HSE06+D3 gives SbSi3Te6 (space group R-3, No. 148) a net spin moment of 0.00 μ_B/atom.
hybrid DFT (HSE06) gives BiMn2O6Y (space group R3, No. 146) a net spin moment of 0.80 μ_B/atom.
DFT (r2SCAN) predicts that AlPdTi2 (space group P4/mmm, No. 123) has a net spin moment of 0.00 μ_B/atom.
DFT (r2SCAN) gives Ti3Nb2In3 (space group Immm) a net spin moment of 0.00 μ_B/atom.
hybrid DFT (HSE06) predicts that CoFe4Ni (space group P2/m, No. 10) has a net spin moment of 2.60 μ_B/atom.
DFT (r2SCAN) gives NbPt3Ti2 (space group Imma, No. 74) a net spin moment of 0.17 μ_B/atom.
DFT (r2SCAN) gives In3O3Sc (space group P4/mmm, No. 123) a net spin moment of 0.00 μ_B/atom.
vdW-DF-cx predicts that LiCu3Ti2O6 (space group C2/m) has a net spin moment of 0.00 μ_B/atom.
DFT (r2SCAN) predicts that ZrTi3S6 (space group P-31c) has a net spin moment of 0.00 μ_B/atom.
DFT (r2SCAN) predicts that Ce3ON2 (space group Immm) has a net spin moment of 0.00 μ_B/atom.
DFT (r2SCAN) gives CsH3Mg (space group R-3m, No. 166) a net spin moment of 0.00 μ_B/atom.
DFT (r2SCAN) gives GeNiU (space group Pnma, No. 62) a net spin moment of 0.00 μ_B/atom.